When YAlN2 (R-3m, no. 166) is calculated with DFT (PBE), the unit cell volume (hexagonal axes, 12 atoms) is 138.9 Å³ and the volume per atom is 11.57 Å³.
We ran r2SCAN meta-GGA on Sc4TeSe3 (Pmmm, no. 47) and found that its unit-cell volume is 173.6 Å³ and its number of formula units Z is 1.
We ran DFT (PBE) on Li5Cu2Ge2 (P-3m1) and found that its cell volume is 125.5 Å³ and its number of atoms in the cell is 9.
When Ce2SbON (Cmme, no. 67) is calculated with r2SCAN meta-GGA, the cell volume V is 402.2 Å³ and the number of atoms in the cell is 20.
When Fe2As (P4/nmm, no. 129) is calculated with HSE03, the unit-cell volume (6 atoms) is 87.40 Å³.
When In5GaP6 (P31m, no. 157) is calculated with PET-OMAD-S (machine-learned potential), the unit-cell volume (12 atoms) is 293.5 Å³.
We ran DFT (PBE) on GaAl4P4As (Cm, no. 8) and found that its volume of the conventional unit cell is 427.5 Å³ and its number of formula units Z is 2.
We ran r2SCAN meta-GGA on Sc6NiGa5 (Cmmm, no. 65) and found that its volume of the conventional unit cell is 436.2 Å³ and its number of atoms in the cell is 24.
We ran PBEsol+U on Ba2FePbO6 (Fm-3m, no. 225) (remark: not the ground state) and found that its cell volume (40 atoms) is 552.1 Å³.
We ran DFT-LDA on Ag2Cu3Zn (P4/mmm, no. 123) and found that its unit cell volume (6 atoms) is 77.64 Å³.
We ran r2SCAN meta-GGA on Sc4Co3NiIn2 (Amm2) and found that its conventional cell volume is 345.4 Å³, its number of atoms in the cell is 20 and its volume per atom is 17.27 Å³.
When Th2CuAgAs2O2 (P-4m2, no. 115) is calculated with DFT (PBEsol), the volume of the conventional unit cell (8 atoms) is 135.3 Å³ and the volume per atom is 16.91 Å³.
We ran MACE-MPA-0 (machine-learned potential) on CuCd4As3 (P-6m2, no. 187) and found that its cell volume (8 atoms) is 190.2 Å³.
We ran r2SCAN meta-GGA on La2Ti3O9 (Pmmm, no. 47) and found that its unit cell volume (28 atoms) is 351.1 Å³ and its volume per atom is 12.54 Å³.
We ran DFT (PBEsol) on TaTi2Al4 (I4/mmm, no. 139) and found that its volume of the conventional unit cell is 223.8 Å³ and its number of formula units Z is 2.
When CaYCd2 (Fm-3m) is calculated with HSE06 hybrid DFT, the unit cell volume (Z = 4) is 434.0 Å³.